First-principles data

## SrCuAgGeS3Se in P1, at 2 GPa
PET-OMAD-S (machine-learned potential) results
volume: 20.3 Å³ per atom

## La1 O12 Y7 in I2_12_12_1, T = 600 K
r2SCAN results
lattice thermal conductivity within one 100 nm grain (a): 3.1 W/(m K)
lattice thermal conductivity within one 100 nm grain (b): 2.9 W/(m K)
lattice thermal conductivity within one 100 nm grain (c): 3.0 W/(m K)

## Bi2 Co2 O5 in Iba2
r²SCAN+U+rVV10 results
largest atomic moment: 2.44 μB
magnetisation: 0.00 T
lead of parallel spins over the best other order: -50 meV per magnetic atom

## L10 CoNi in P4/mmm
r2SCAN results
bulk modulus: 224 GPa

## Sr2MnSbO6 in I4/m
r²SCAN+U results
electron density of states mass: 1.1 m_e
effective density of conduction states at 300 K: 3.1e+19 per cm³
distance to the next conduction band of its spin: 4.60 eV
distance to the conduction bottom of the other spin: 1.35 eV
hole mass: 0.87 m_e
hole density of states mass: 0.67 m_e

## La2Rh5Ge4 in Fmmm
r2SCAN results
colour CIELAB (L*): 75
colour CIELAB (a*): -1
colour CIELAB (b*): 5
colour CIELAB (C*): 5

## MgCu2Ga4 in C2/m
r2SCAN results
remark: elastically unstable
elastic constant (C46): -18.8 GPa

## Cs1 P1 S2 Se1 in Immm, T = 300 K
r²SCAN+rVV10 results
lattice thermal conductivity within one 100 nm grain (a): 1.0 W/(m K)
lattice thermal conductivity within one 100 nm grain (b): 0.34 W/(m K)
lattice thermal conductivity within one 100 nm grain (c): 0.53 W/(m K)

## PbPt(PO4)2 in C2/m
r2SCAN results
energy above hull: 0.0 meV/atom
cohesive energy: 4.96 eV/atom
density: 6.34 g/cm³
formation energy with spin-orbit coupling: -1.776 eV/atom

## B3N2As in I-4m2, at 5 GPa
r2SCAN results
lowest optical phonon at the zone centre (negative if imaginary): 274.9 cm⁻¹
mean lattice thermal conductivity at 300 K: 124.7 W/(m K)
lattice thermal conductivity across the c axis at 300 K: 148.8 W/(m K)
mean lattice thermal conductivity at 300 K with a single isotope of each element: 130.1 W/(m K)

## TaNbCo2Si2 in P-4m2, +0.75% biaxial strain in the (001) plane
r2SCAN results
energy relative to the unstrained cell: 2.084 meV/atom
mean in-plane stress, positive in tension: 3.020 GPa

## Pt1 Sn1 Zr6 in Pm-3
r2SCAN results
states at Fermi level with spin-orbit coupling: 1.10 per eV per atom